Calculated properties

rutile titanium(IV) oxide (space group P4₂/mnm), temperature: 300 | Boltzmann equation in the hybrid HSE06 | average phonon broadening relative to mode frequency at 300 K from the BTE with the HSE06 hybrid functional 22.60 %